Simulation summary

formula; space group; method; result
TlCaSeBr; R3m; r2SCAN+rVV10 shifted to the HSE06 gap; "long-wavelength refractive index 2.28; electronic dielectric constant 5.21; n at 589 nm 2.42; Δn (long-wavelength limit) 0.031; refractive-index anisotropy at 589 nm 0.030; Abbe number V_d 12"
Zr3Pd4Sb4; I-42m; r2SCAN shifted to the HSE06 gap; "long-wavelength refractive index 4.04; electronic dielectric constant 16.4; n at 589 nm 5.67; Δn (long-wavelength limit) 0.019; refractive-index anisotropy at 589 nm 0.483; energy at which direct absorption first reaches 1 per micrometre 1.44 eV"